First-principles data

r2SCAN+rVV10 gives Br6CaRb2Sn (P2_1/c, no. 14) a V_zz(Rb) of -1.33 ×10²¹ V/m², a (V_xx − V_yy)/V_zz at the Rb site of 0.19, an absolute value of eQV_zz/h at the rubidium nucleus of 4.29 MHz, a highest Rb NQR frequency of 2.16 MHz, a V_zz(Ca) of 0.36 ×10²¹ V/m² and a (V_xx − V_yy)/V_zz at the Ca site of 0.58.

DFT-HSE06 gives Ag2MgO4Si (I-4, no. 82) a calculated bandgap energy of 2.36 eV.

DFT-r2SCAN gives Ag2La3Rh (Cmmm, no. 65) an optical reflectivity R at 450 nm of 51 %, an optical reflectivity R at 550 nm of 53 %, an optical reflectivity R at 633 nm of 48 % and an optical reflectivity R at 650 nm of 48 %.

DFT-r2SCAN gives C3Hf2P3Ta4 (C2/c, no. 15) an atomic volume of 13.9 A^3/atom.

r2SCAN+rVV10 predicts that a tantalum hemicarbide (10-10)/titanium digermanide (111) stack has a work of separation of 3.53 J/m², a closest atomic contact across the interface of 2.16 Å and a work function difference (Ta2C minus TiGe2) of -0.589 eV.

r2SCAN with HSE06 band edges gives substitutional C on the N site in N3ScY2 (P-3m1, no. 164) (site 2d at 1/3 2/3 0.85, in the growth that favours it most) a charge-state +3 formation energy (E_F at the VB maximum) of 0.42 eV, a charge-state +2 formation energy (E_F at the VB maximum) of 1.18 eV, a charge-state 0 formation energy (E_F at the VB maximum) of 1.02 eV and a charge-state -1 formation energy (E_F at the VB maximum) of 1.64 eV.

DFT-r2SCAN gives Mg on Si's site next to Si on C's site in 4H-SiC (P63mc) an association energy for (Mg(Si)–Si(C))⁰ from Mg(Si)⁰ + Si(C)⁰ (isolated defects minus complex) of 1.41 eV, an association energy for (Mg(Si)–Si(C))⁻ from Mg(Si)⁻ + Si(C)⁰ (isolated defects minus complex) of 0.72 eV and an association energy for (Mg(Si)–Si(C))²⁻ from Mg(Si)²⁻ + Si(C)⁰ (isolated defects minus complex) of -0.43 eV.

DFT-r2SCAN predicts that Ba2K2OTe2 (I4/mmm, no. 139) has a D_calc of 4.07 g cm⁻³, an E_hull (compound itself excluded from the hull) of 55 meV per atom and a cohesive energy of 3.77 eV/atom.

r2SCAN+rVV10 predicts that Br2GeNd2 (P-3m1, no. 164) has a rigidity modulus of 16 GPa and a Young's modulus of 41 GPa.

DFT-r2SCAN predicts that FeHf2Sn2Zr4 (Amm2, no. 38) has a θ_D from the mean sound velocity of 311.3 K.

DFT-r2SCAN gives AgCaS4Sn2 (P2/m, no. 10) an optical reflectivity R at 450 nm of 28 %, an optical reflectivity R at 550 nm of 29 %, an optical reflectivity R at 633 nm of 32 % and an optical reflectivity R at 650 nm of 33 %.

DFT-HSE06 predicts that PdPt2Te6 (P-31m, no. 162) has a calculated bandgap energy of 0.00 eV.

DFT-r2SCAN gives RuY4Zn (C2/c, no. 15) an Y 4d orbital occupancy per atom of 2.1, an E_F-referenced center of mass of the occupied Y 4d partial DOS of -1.54 eV, a Ru 4d orbital occupancy per atom of 7.5, an E_F-referenced center of mass of the occupied Ru 4d partial DOS of -2.28 eV, a Zn 3d orbital occupancy per atom of 9.9 and an E_F-referenced center of mass of the occupied Zn 3d partial DOS of -7.18 eV.

DFT-r2SCAN predicts that Au3SnY2 (Pmm2, no. 25) has a density of electronic states at ε_F of 0.43 per eV per atom.

MS0 predicts that SSc2 (P6_3mc, no. 186) (at 1 GPa) has an atomic volume of 20.6 A^3/atom.

DFT-r2SCAN predicts that Ca2Pd3Y (Cmmm, no. 65) has a heat of formation of -0.76 eV/atom.